Computed values

Compound & Symmetry & System & Method & Result \\
\hline
TiSi$_{3}$NbC$_{5}$ & P3m1 & uniaxial [0001] strain of +1% & GAM & DOS within ~0.2 eV of E$_{F}$ 0.297 states/eV per atom; total energy per atom referenced to zero strain 1.048 meV per atom; longitudinal stress in uniaxial tension (+) or compression (−) 3.376 GPa \\
Y3Tl & Pm-3m & +0.75% biaxial strain in the (111) plane & OFR2 & DOS within ~0.2 eV of E$_{F}$ 1.515 states/eV per atom; average v$_{F}$ 2.216 10⁵ m/s; total energy per atom referenced to zero strain 0.918 meV per atom; mean in-plane stress σ$_{∥}$ (positive = tensile) 0.729 GPa \\